Calculations on a sodium vacancy (V$_{Na}$) in NaPbB$_5$O$_9$ in P2$_1$/c with r2SCAN with HSE06 band edges (remark: further charges may be stable) yield a (0/-) CTL above the VBM of 1.61 eV and a (0/-) CTL below the CBM of 4.33 eV. With r2SCAN, we obtain for WNi12Al3 in P4/mmm a W 5d electron count per atom (filled states) of 5.0, a tungsten 5d band centre (filled states only, Fermi level at zero) of -4.19 eV, a Ni 3d electron count per atom (filled states) of 8.9, a nickel 3d band centre (filled states only, Fermi level at zero) of -2.21 eV, an Al 3p electron count per atom (filled states) of 2.4 and an aluminum 3p band centre (filled states only, Fermi level at zero) of -4.37 eV. Calculations on GdMoN$_3$ in C2/c with r2SCAN yield a m* of holes at 12° from the c-axis of 0.67 m0, a hole eff. mass (12° from bc-plane normal) of 1.4 m0 and a hole effective mass along [010] of 2.3 m0. Calculations on InAl$_3$Sb$_4$ in I4/mmm with r2SCAN yield a volume per atom of 24.8 Å³/atom. Calculations on NaEuMo$_2$O$_8$ in I-4 with r2SCAN shifted to the HSE06 gap yield a direct absorption edge (α = 1 μm⁻¹) of 3.11 eV, a calculated E$_{onset}$ − E$_g$ of 0.05 eV, a direct absorption edge (α = 10 μm⁻¹) of 3.20 eV, a direct contribution to the absorption coefficient at 589 nm of 0.00 per μm and a photovoltaic efficiency limit of a 0.5 μm film from direct optical transitions of 3.5 %. Calculations on Ni$_3$Cu$_2$Zn$_2$ in C2/m with r2SCAN yield a volume per atom of 11.4 Å³/atom. With r2SCAN, we obtain for Sc$_2$RhPtGa$_4$ in Amm2 a volume-specific absorption cross-section σ$_{abs}$/V of a small sphere in H₂O (400–700 nm) of 17 μm²/μm³ and a volume-specific absorption cross-section σ$_{abs}$/V of a small sphere in H₂O (700–1350 nm) of 6.0 μm²/μm³. Calculations on Fe$_2$CrCSn in P4/mmm (uniaxially strained by -3% along [001]) with mBEEF yield a volume per atom of 11.9 Å³/atom. With strained cells' levels (r2SCAN, without spin-orbit coupling), we obtain for ZrSe$_2$ in P-3m1 a deformation potential Ξ of the conduction band of 3.2 eV. Calculations on YIrSi$_2$ in Immm with r2SCAN yield a lightness (L*) of 72, an a* of -2, a CIE 1976 b* coordinate of 7 and a CIELAB chroma C* of 7. Calculations on interstitial O in Al2Si2O7 in C2/c with r2SCAN with HSE06 band edges yield a (2+/+) CTL below the CBM of 7.09 eV, a (+/0) CTL above the VBM of 1.70 eV, a (+/0) CTL below the CBM of 5.48 eV, a (0/-) CTL above the VBM of 3.08 eV and a (0/-) CTL below the CBM of 4.11 eV. Calculations on InGaN$_2$ in Pmc2$_1$ with r2SCAN yield an rms atomic displacement of indium per Cartesian direction at 298 K of 0.067 Å, an rms atomic displacement of gallium per Cartesian direction at 298 K of 0.063 Å and an rms atomic displacement of nitrogen per Cartesian direction at 298 K of 0.069 Å.